Computed values

DFT-HSE06 run on AlTi4N2S [P-6m2] finished: volume = 12.4 Å³/atom
DFT-PBEsol run on CdSn4SeTe4 [R3m] finished: volume = 29.2 Å³/atom